{"formula": "In₂Au₄SbBi", "sg": "F222, #22", "xc": "PET-MAD-S 1.6 (machine-learned potential)", "remark": "doubtful: it relaxed to a cell whose proportions differ from the given one's by over 8%", "energy relative to the Fmmm order [meV/atom]": -6.477}